crystal & symmetry & system & theory & remark & result \\
\hline
YCo$_2$Ga intermetallic & R$\bar{3}$m, rhombohedral & - & r2SCAN meta-GGA & - & μ$_{0M}$ 0.52 T; DOS spin polarization at E$_F$ -22 % \\
K4Fe3F12 & C2/m & - & r²SCAN+U shifted to the HSE06 gap & - & theoretical excess of the optical onset over the energy gap 2.25 eV; E$_{onset}$ (direct absorption, α = 10/μm) 5.42 eV; α$_{dir}$(589 nm) 0.00 per μm; ideal solar cell efficiency for a 0.5 μm thick absorber with direct absorption only 0.0 % \\
ordered MgTe$_{0.75}$S$_{0.25}$ & Pmn2$_1$, orthorhombic & fluorine dopant on a tellurium site, site at 0 0.16 0.61, multiplicity 2, Wyckoff letter a & HSE06 hybrid DFT & further charges may be stable & ε(1-/1+) − E$_v$ 2.50 eV; E$_c$ − ε(1-/1+) 0.83 eV \\
monoclinic HfO$_2$ & P2$_1$/c, monoclinic & nitrogen–sulfur defect pair ($\mathrm{N_{i}}$–$\mathrm{S_{O}}$) & HSE06 hybrid DFT & S_O–N_i(+6) may not be converged; S_O–N_i can rearrange into a lower defect; a level of S_O–N_i may be missing & metastable ε(6+/7+) − E$_v$ 0.29 eV; metastable E$_c$ − ε(6+/7+) 5.39 eV \\
Ag2AlF5 & Cmcm & - & HSE06 hybrid DFT & - & theoretical direct gap E$_g$^dir 3.48 eV; theoretical band gap in the presence of spin-orbit coupling 3.36 eV \\
LaCu$_2$Ga$_3$ intermetallic & P6/mmm, hexagonal & - & r2SCAN meta-GGA & - & Re(ε) at 633 nm -9.8; imaginary relative permittivity (2nk) at 633 nm 25 \\
Bi$_3$SbTe$_6$ & R$\bar{3}$m, rhombohedral & - & r²SCAN+rVV10 shifted to the HSE06 gap & - & refractive index perpendicular to the c axis at 589 nm 6.29; real part of the refractive index for E ∥ c at 589 nm 7.68 \\
melt-quenched amorphous Sn$_{0.44}$Al$_{0.35}$In$_{0.21}$O$_{1.72}$ & - & - & r²SCAN+rVV10 & a learned potential made the glass & mean Born effective charge (BEC) on aluminum atoms 2.89 e; mean Born effective charge (BEC) on indium atoms 3.28 e; mean Born effective charge (BEC) on oxygen atoms -2.01 e; mean Born effective charge (BEC) on tin atoms 3.97 e \\
cesium platinum neptunium sulfide Cs$_2$Pt$_3$NpS$_6$ & Fmmm, orthorhombic & - & r²SCAN+rVV10 & - & Cs 5p PDOS per atom integrated over occupied states 6.0; DOS-weighted average of E − E$_{VBM}$ over occupied Cs 5p states -7.98 eV; Pt 5d PDOS per atom integrated over occupied states 8.6; DOS-weighted average of E − E$_{VBM}$ over occupied Pt 5d states -2.61 eV; Np 6d PDOS per atom integrated over occupied states 2.4; Np 5f PDOS per atom integrated over occupied states 3.9 \\
cesium cadmium gold sulfide CsCdAuS$_2$ & Cmme, orthorhombic & - & r²SCAN+rVV10 shifted to the HSE06 gap & - & zero-frequency electronic refractive index 2.27; optical permittivity ε$_{opt}$ 5.15; real refractive index (589 nm) 2.38; birefringence in the long-wavelength limit 0.065; double refraction for 589 nm light 0.069; Abbe number 15 \\
MgPtAu & Cm & - & r2SCAN meta-GGA & - & bare intraband plasma frequency ħω_p 6.27 eV; lowest bare plasma energy over all polarisations 5.12 eV; plasmonic figure of merit −ε′/ε″ at 633 nm 0.36; solar-weighted absorptance of an optically thick sample 36 %; T$_{lum}$ (film thickness 10 nm) 28 %; width of the hyperbolic region 0.00 eV \\
Sr2SnTe3 & Immm & - & r²SCAN+rVV10 & - & Pugh's ratio B/G 1.72; longitudinal sound velocity v$_L$ 3.64 km s⁻¹; transverse acoustic velocity 2.08 km s⁻¹; Debye sound velocity v$_D$ 2.31 km s⁻¹; Debye temperature (Θ$_D$) 209 K; κ$_{min}$ 0.40 W/(m K) \\
In$_5$GaP$_2$As$_4$ & P4mm, tetragonal & at 4.5 GPa & r2SCAN meta-GGA & - & change in cell volume -5.128 % \\
tantalum oxide Ta$_2$O$_5$ & Cm, monoclinic & at 600 kelvin & r2SCAN meta-GGA & - & 50% thermal conductivity accumulation frequency 61 1/cm; 90% thermal conductivity accumulation frequency 473 1/cm \\
sodium magnesium arsenide NaMgAs & P4/nmm, tetragonal & at 300 kelvin & r2SCAN meta-GGA & - & lattice contribution to the thermal conductivity parallel to a 2.8 W/(m K); b-direction phonon thermal conductivity k$_{ph}$ 2.8 W/(m K); lattice thermal conductivity along the c axis 1.5 W/(m K) \\
PtTeSe$_4$ & C2/m, monoclinic & - & r²SCAN+rVV10 & - & E$_{hull}$ 63 meV per atom; atomisation energy per atom 3.40 eV atom⁻¹; crystallographic density D$_x$ 7.15 g/cc; ΔE$_f$ with SOC -0.155 eV atom⁻¹ \\
calcium nickel silicide Ca$_2$Ni$_2$Si & Fdd2, orthorhombic & - & r2SCAN meta-GGA & - & distance between the nearest nickel and silicon atoms 2.30 Å; distance between the nearest calcium and nickel atoms 2.83 Å \\
barium strontium gold oxide BaSrAuO$_3$ & C2/m, monoclinic & - & r2SCAN meta-GGA & - & elastic modulus c$_{46}$ 9.1 GPa \\
yttrium copper antimonide Y$_3$Cu$_3$Sb$_4$ & I$\bar{4}$3d, cubic & - & r2SCAN meta-GGA & - & rms atomic displacement of yttrium per Cartesian direction at 298 K 0.090 Å; rms atomic displacement of copper per Cartesian direction at 298 K 0.088 Å; rms atomic displacement of antimony per Cartesian direction at 298 K 0.076 Å \\
ε-Ag$_3$Sn & Pmmn, orthorhombic & - & OFR2 & - & density of electronic states g(E) within roughly 0.2 eV on either side of the Fermi level 0.286 states/eV per atom \\
CaAuZn intermetallic & Imm2, orthorhombic & - & r2SCAN meta-GGA & - & (ρλ)_max (worst transport axis) 21.3 ×10⁻¹⁶ Ω m² \\
rubidium titanium fluoride Rb$_5$Ti$_2$F$_{12}$ & P1, triclinic & - & r²SCAN+U & - & net spin moment 0.05 μB per atom \\
zinc indium oxide ZnIn$_2$O$_4$ & Pnma, orthorhombic & - & r2SCAN meta-GGA & - & Fröhlich α (electrons) 1.18; E$_b$ (electron polaron) 66 meV; effective mass of the electron polaron 0.29 m₀; valence-band Fröhlich constant 3.31; E$_b$ (hole polaron) 194 meV; effective mass of the hole polaron 3.9 m₀ \\
strontium calcium oxide SrCa$_2$O$_3$ & P$\bar{3}$m1, trigonal & lithium dopant on a strontium site & r²SCAN with HSE06 band edges & further charges may be stable & PL FWHM (300 K, electron capture, initial charge 0) 0.59 eV \\